{"formula": "C12H8CuN4O2", "sg": "P21", "xc": "r2SCAN+rVV10", "m*h,b [m0]": 5.1, "mh* (∥ a) [m0]": 23}